DFT results

Formula & Space group & Theory & Result \\
\hline
NiAl & Cmcm & DFT (PBEsol) & unit cell volume 97.91 Å³; number of atoms in the cell 8 \\
TiPbI6 & C2/c, monoclinic & r²SCAN+rVV10 & volume of the unit cell 1244 Å³; number of atoms in the cell 32 \\
Ga2GeS & I-42d & mBEEF & volume of the conventional unit cell 356.0 Å³; number of atoms in the cell 16 \\
β-WB & Cmcm & DFT (r2SCAN) & unit cell volume (8 atoms) 82.72 Å³; volume per atom 10.34 Å³ \\
hexagonal Sb2Te & - & r²SCAN+D3(BJ) & cell volume V 285.5 Å³; number of formula units Z 3; volume per atom 31.72 Å³ \\
Zr2SO & P-6m2 & optB88-vdW & cell volume V (Z = 1) 60.45 Å³ \\
Y2ZnGeO6 & R-3, rhombohedral & PET-OMat-S (machine-learned potential) & cell volume (hexagonal axes) 349.3 Å³; number of formula units Z 3 \\
Fe2P-type Pd2Si & - & DFT (PBE) & volume of the conventional unit cell 130.0 Å³; number of formula units Z 3; volume per atom 14.45 Å³ \\
PbSe & I4/mmm, tetragonal & r²SCAN+rVV10 & unit cell volume (8 atoms) 247.2 Å³; volume per atom 30.90 Å³ \\
Ru2VHf & P4/mmm, tetragonal & DFT (PBE) & conventional cell volume (Z = 1) 61.52 Å³; volume per atom 15.38 Å³ \\
AgNiNb & P63/mmc, hexagonal & MACE-MPA-0 (machine-learned potential) & cell volume V (6 atoms) 90.93 Å³ \\
Zn3STe2 & Imm2, orthorhombic & PET-OMAD-S (machine-learned potential) & unit-cell volume 297.2 Å³; number of formula units Z 2; volume per atom 24.77 Å³ \\